Simulation summary

DFT-PBE gives SnCsBr3 (R-3m, rhombohedral) a unit cell volume (hexagonal axes) of 614.0 Å³ and a number of atoms in the cell of 15. DFT-PBEsol gives Hg2InBi5 (Cm) a conventional cell volume of 459.8 Å³ and a number of atoms in the cell of 16. hybrid DFT (HSE06) gives BiHg8Cd7O16 (C2/m) a cell volume (Z = 2) of 1091 Å³. PET-OMat-S (machine-learned potential) gives Ag (Fm-3m) a conventional cell volume (4 atoms) of 71.45 Å³.